formula  symmetry  case  method  remark  result
Ti2GaN  P63/mmc  at 600 K  DFT (r2SCAN)  metallic, and in good metals electrons carry most of the heat; by r2SCAN, their part is 33 W/(m K) at 300 K; the lattice part leaves out scattering by electrons, so may be too high  lattice component of thermal conductivity (κ$_{l}$) 8.4 W/m·K; lattice contribution to thermal conductivity in the isotopically pure limit 8.6 W/m·K; lattice thermal conductivity of a polycrystal with 100 nm grains 5.8 W/m·K; phonon thermal diffusivity 2.8 mm²/s; constant-volume heat capacity 3.03 MJ/(m³ K); heat-capacity-weighted anharmonic phonon linewidth as a percentage of frequency 1.8
ZnAl$_{2}$Te$_{2}$Se$_{2}$  C2  at 300 K  r2SCAN+rVV10  -  lattice contribution to the thermal conductivity parallel to a 7.5 W/m·K; κ$_{L}$ along b 7.1 W/m·K; c-axis phonon thermal conductivity k$_{ph}$ 6.9 W/m·K
dimagnesium titanate (Mg$_{2}$TiO$_{4}$)  P4$_{1}$22  at 600 K  DFT (r2SCAN)  -  lattice component of thermal conductivity (κ$_{l}$) 6.2 W/m·K; lattice contribution to thermal conductivity in the isotopically pure limit 6.2 W/m·K; lattice thermal conductivity of a polycrystal with 100 nm grains 4.4 W/m·K; phonon thermal diffusivity 1.7 mm²/s; constant-volume heat capacity 3.54 MJ/(m³ K); heat-capacity-weighted anharmonic phonon linewidth as a percentage of frequency 4.0
AgCuIn$_{2}$Sn$_{2}$S$_{8}$  Imm2  at 300 K  DFT (r2SCAN)  -  lattice component of thermal conductivity (κ$_{l}$) 1.4 W/m·K; lattice contribution to thermal conductivity in the isotopically pure limit 1.4 W/m·K; lattice thermal conductivity of a polycrystal with 100 nm grains 1.0 W/m·K; phonon thermal diffusivity 0.79 mm²/s; constant-volume heat capacity 1.75 MJ/(m³ K); heat-capacity-weighted anharmonic phonon linewidth as a percentage of frequency 5.1